{"formula": "Fr6I2Br3", "sg": "C2/m", "xc": "r²SCAN+rVV10", "net spin magnetisation including spin-orbit coupling [μB per formula unit]": 0.94}
{"formula": "La2YSn2", "sg": "P4/mbm, tetragonal", "xc": "r²SCAN", "net spin magnetisation including spin-orbit coupling [μB per formula unit]": 0.69}
{"formula": "Ca5Ga2Sb", "sg": "I4/mcm, tetragonal", "xc": "r²SCAN", "net spin magnetisation including spin-orbit coupling [μB per formula unit]": 1.94}
{"formula": "Li4Ni3Sb(PO4)4", "sg": "Pm, monoclinic", "xc": "r²SCAN+U", "net spin magnetisation including spin-orbit coupling [μB per formula unit]": 1.00}